Calculated properties

FeBrCl₅ (C2)
functional: HSE06
calculated VBM–CBM gap: 0.5 eV

PdCu₂Te₆ (P3̄1m), (0001) plane strained biaxially by +1.5%
functional: WC+SOC
calculated VBM–CBM gap: 0.0 eV